DFT results

Calculations on the cesium scandium chromium sulfide CsScCr$_{2}$S$_{5}$ (C2/m) with PBE yield a unit cell volume (36 atoms) of 765.7 Å³ and a volume per atom of 21.27 Å³.

With r2SCAN+U+rVV10, we obtain for Fe$_{3}$(PO$_{4}$)(OH)$_{6}$·6H$_{2}$O (P1) a unit cell volume of 306.3 Å³ and a number of formula units Z of 1.

Calculations on ordered Sr$_{0.5}$Ca$_{0.5}$Sc$_{2}$O$_{4}$ (Amm2) with PBEsol yield a unit cell volume of 338.0 Å³, a number of atoms in the cell of 28 and a volume per atom of 12.07 Å³.

With MACE-MPA-0 (machine-learned potential), we obtain for intermetallic Co$_{7}$Pd (P$\bar{6}$m2) a unit cell volume of 92.36 Å³ and a number of atoms in the cell of 8.

With PBEsol, we obtain for L12 Pt$_{3}$Pb (Pm$\bar{3}$m) a unit cell volume (4 atoms) of 67.31 Å³.

Calculations on CrMnPd4Ga2 (P4/mmm) with r2SCAN yield a unit cell volume of 116.6 Å³, a number of formula units Z of 1 and a volume per atom of 14.58 Å³.

Calculations on intermetallic HfZr$_{3}$V$_{8}$ (R3m) with r2SCAN yield a unit cell volume (hexagonal axes) of 611.6 Å³ and a number of formula units Z of 3.

With r2SCAN, we obtain for intermetallic HfRhPt (P4/nmm) a unit cell volume (6 atoms) of 100.4 Å³.

With HSE06, we obtain for intermetallic Zr$_{2}$Co$_{3}$Ni (R$\bar{3}$m) a unit cell volume (hexagonal axes, Z = 3) of 240.0 Å³.

Calculations on RuCo2Si6 (P-3m1) with r2SCAN yield a unit cell volume (Z = 1) of 119.3 Å³.

Calculations on Cs$_{4}$HgTeF$_{4}$ (P3m1) with rev-vdW-DF2 yield a unit cell volume of 590.0 Å³, a number of atoms in the cell of 20 and a volume per atom of 29.50 Å³.

With PBEsol, we obtain for Co4PtRh3 (R3m) a unit cell volume (hexagonal axes) of 298.0 Å³ and a number of atoms in the cell of 24.

With HSE06, we obtain for BaPb$_{4}$TeS$_{4}$ (Imm2) a unit cell volume (20 atoms) of 588.0 Å³.

With PET-OMAD-S (machine-learned potential), we obtain for La2AgCd3 (P-6m2) a unit cell volume of 147.5 Å³ and a number of atoms in the cell of 6.

With r2SCAN, we obtain for ZrSi$_{3}$C$_{4}$ (Amm2) a unit cell volume of 189.4 Å³ and a number of atoms in the cell of 16.

With r2SCAN, we obtain for the nickel indium tin sulfide Ni$_{3}$InSnS$_{2}$ (R$\bar{3}$m) a unit cell volume (hexagonal axes, 21 atoms) of 340.4 Å³.

With r2SCAN, we obtain for VCrIr3Mn3 (P-6m2) a unit cell volume of 99.26 Å³ and a number of atoms in the cell of 8.

With r2SCAN+rVV10, we obtain for Be$_{5}$Te$_{3}$Se$_{2}$ (C2) a unit cell volume of 403.2 Å³ and a number of formula units Z of 2.

Calculations on SnGe3 (Cmcm) with PBEsol yield a unit cell volume of 410.9 Å³ and a number of formula units Z of 4.

With r2SCAN+rVV10, we obtain for Mo (Im-3m) a unit cell volume of 31.19 Å³ and a number of atoms in the cell of 2.

Calculations on the molybdenum tungsten silicide Mo$_{3}$W$_{3}$Si$_{2}$ (R32) with SevenNet-l3i5 (machine-learned potential) yield a unit cell volume (hexagonal axes) of 365.6 Å³ and a number of formula units Z of 3.

Calculations on the lithium beryllium silicide LiBeSi (P4/nmm) with PBEsol yield a unit cell volume of 79.50 Å³ and a number of formula units Z of 2.

Calculations on Sr7NiRh8Te8O48 (P1) with HSE06 yield a unit cell volume (72 atoms) of 1003 Å³.

With rev-vdW-DF2, we obtain for the titanium sulfide TiS$_{2}$ (R$\bar{3}$m) a unit cell volume (hexagonal axes) of 185.9 Å³ and a number of formula units Z of 3.

With r2SCAN, we obtain for intermetallic Ta$_{2}$Co$_{5}$NiAl$_{4}$ (I4/mmm) a unit cell volume of 292.1 Å³ and a number of formula units Z of 2.

With PBEsol, we obtain for Sn (Ia$\bar{3}$) a unit cell volume of 502.4 Å³ and a number of atoms in the cell of 16.

Calculations on Cu$_{3}$AsSe$_{2}$S$_{2}$ (Fmm2) with r2SCAN yield a unit cell volume of 631.0 Å³, a number of formula units Z of 4 and a volume per atom of 19.72 Å³.

Calculations on rutile-type IrO$_{2}$ with r2SCAN+D3 yield a unit cell volume (Z = 2) of 63.30 Å³.

Calculations on YSiTe$_{3}$ (P2$_{1}$/c) with r2SCAN+rVV10 yield a unit cell volume (20 atoms) of 603.2 Å³ and a volume per atom of 30.16 Å³.

Calculations on intermetallic CaY (P4/nmm) with r2SCAN yield a unit cell volume (4 atoms) of 151.8 Å³.

With r2SCAN, we obtain for double perovskite Ba$_{2}$InSbO$_{6}$ a unit cell volume (Z = 4) of 570.0 Å³.

Calculations on the iron manganese fluoride FeMnF$_{4}$ (Cmmm) with revPBE yield a unit cell volume (Z = 2) of 161.8 Å³ and a volume per atom of 13.48 Å³.